Simulation summary

| Formula | Space group | Theory | Remark | Highest zone-center phonon frequency [cm⁻¹] |
|---|---|---|---|---|
| L12 titanium trialuminide | #221 | PET-OMAD-S (machine-learned potential) | without LO-TO splitting | 337 |
| cubic YVF₆ | #225 | r²SCAN+U | has imaginary modes; without LO-TO splitting | 639 |
| tetragonal BaZn₂GeSi | #107 | r2SCAN | without LO-TO splitting | 309 |
| Li4HF3 | Pm-3m | r2SCAN | without LO-TO splitting | 982 |